First-principles data

SevenNet-l3i5+D3(BJ) (machine-learned potential) gives cubic sodium selenoantimonate a volume of the unit cell of 388.5 Å³ and a number of atoms in the cell of 16.
r2SCAN predicts that Mg$_3$Sr$_5$Ge$_4$ [No. 215] has a volume of the unit cell of 373.3 Å³ and a number of formula units Z of 1.
r2SCAN predicts that Ni$_8$Sr$_3$B$_8$ [No. 12] has a volume of the unit cell of 597.4 Å³, a number of atoms in the cell of 38 and a volume per atom of 15.72 Å³.
PBEsol predicts that Cd$_2$Mg$_2$SeTe$_3$ [No. 42] has a volume of the unit cell of 1024 Å³ and a number of atoms in the cell of 32.
r2SCAN predicts that FeNiP [P-62m] has a volume of the unit cell (Z = 3) of 101.2 Å³.
r2SCAN predicts that barylite-1O (Be$_2$BaSi$_2$O$_7$) has a volume of the unit cell of 267.8 Å³ and a number of formula units Z of 2.
PBEsol predicts that Sc$_7$Ge$_2$Te$_2$ [No. 44] has a volume of the unit cell (Z = 2) of 475.9 Å³.
PET-OMat-S+D3(BJ) (machine-learned potential) predicts that Tl$_2$Te$_5$ [No. 87] has a volume of the unit cell (14 atoms) of 471.9 Å³.
N12 gives InCd$_2$AgS$_4$ [No. 8] a volume of the unit cell of 391.6 Å³ and a number of atoms in the cell of 16.
r2SCAN predicts that Cu$_2$WScC [No. 12] has a volume of the unit cell (Z = 32) of 2109 Å³.
PBEsol gives Ta$_2$ZrHfSi$_2$ [No. 107] a volume of the unit cell of 210.9 Å³, a number of atoms in the cell of 12 and a volume per atom of 17.57 Å³.
r2SCAN gives Sc$_2$LaN$_3$ [No. 164] a volume of the unit cell (Z = 1) of 81.30 Å³.
r2SCAN+U+rVV10 predicts that Cu2MoO4(SeO3) [P21/c] has a volume of the unit cell (Z = 4) of 586.5 Å³.
PET-OMat-S (machine-learned potential) gives silicon carbide (SiC) [No. 166] a volume of the unit cell (hexagonal axes) of 133.4 Å³ and a number of formula units Z of 6.
MACE-MPA-0 (machine-learned potential) gives Ru$_5$Fe$_2$Si [No. 55] (remark: not the ground state) a volume of the unit cell (Z = 2) of 210.2 Å³.
rigid-ion Morse (force field) predicts that TiGe$_3$O$_8$ [No. 156] has a volume of the unit cell (Z = 1) of 256.7 Å³.
PBEsol gives Cd$_2$Mg$_2$KAs$_3$ [No. 166] a volume of the unit cell (hexagonal axes) of 602.5 Å³, a number of atoms in the cell of 24 and a volume per atom of 25.10 Å³.
r2SCAN+rVV10 predicts that CoMnTiHf [No. 99] has a volume of the unit cell (Z = 1) of 56.04 Å³.
PBEsol gives TaV4WC6 [P-6] a volume of the unit cell (Z = 1) of 116.1 Å³.
PBEsol gives BiNb$_6$Sb [No. 200] a volume of the unit cell (Z = 1) of 146.4 Å³ and a volume per atom of 18.30 Å³.
PBEsol gives Mg$_2$CaSb$_2$ [No. 164] a volume of the unit cell (Z = 1) of 139.3 Å³.
r2SCAN+U predicts that Ti$_3$Cs$_{45}$O$_{28}$ [No. 146] has a volume of the unit cell (hexagonal axes, Z = 3) of 7713 Å³.
PBE+D3(BJ) predicts that Sb$_3$B$_5$N$_8$ [No. 156] has a volume of the unit cell of 186.0 Å³ and a number of atoms in the cell of 16.
SevenNet-l3i5 (machine-learned potential) predicts that Al$_5$Rh$_2$Ti [No. 8] has a volume of the unit cell (16 atoms) of 238.6 Å³ and a volume per atom of 14.91 Å³.
PBEsol gives Au$_2$Sr$_2$Ge$_3$ [No. 63] a volume of the unit cell (Z = 4) of 625.5 Å³.
optB86b-vdW predicts that bismuth oxide (Bi$_2$O$_3$) [No. 36] has a volume of the unit cell (Z = 4) of 369.4 Å³.
LDA gives ZrTeS2 [Pm] a volume of the unit cell (8 atoms) of 177.6 Å³ and a volume per atom of 22.20 Å³.
PET-MAD-S 1.6 (machine-learned potential) gives LiBaSrO6At [F-43m] a volume of the unit cell of 552.3 Å³ and a number of atoms in the cell of 40.
r2SCAN+rVV10 predicts that Sn$_2$Tl$_2$KBr$_7$ [No. 44] has a volume of the unit cell of 900.5 Å³, a number of formula units Z of 2 and a volume per atom of 37.52 Å³.
r2SCAN gives InCu$_2$Ho$_6$ [No. 71] a volume of the unit cell (Z = 4) of 922.7 Å³ and a volume per atom of 25.63 Å³.
r2SCAN gives Mg2Au3PaO6 [P63/mcm] a volume of the unit cell (24 atoms) of 337.2 Å³.
r2SCAN+rVV10 gives La$_3$SbSe$_6$ [No. 36] a volume of the unit cell (Z = 4) of 1210 Å³.